Calculated properties

Ag3SI (space group R3) was studied in r²SCAN, where its density of states effective mass for electrons equals 0.20 m_e, its effective conduction band density of states (300 K) equals 2.2e+18 cm^-3, its spacing of the two lowest CBs equals 1.66 eV, its hole eff. mass equals 1.4 m_e, its hole DOS mass m<sub>dh</sub> equals 6.1 m_e and its effective density of states at the valence band edge at room temperature equals 3.8e+20 cm^-3. Within r²SCAN+rVV10, C14H17ClN2OS2 (space group P-1) is found to have an electron effective mass along a direction 8° from [100] of 9.7 m_e and an electron mass 10° off the ab-plane normal of 20 m_e.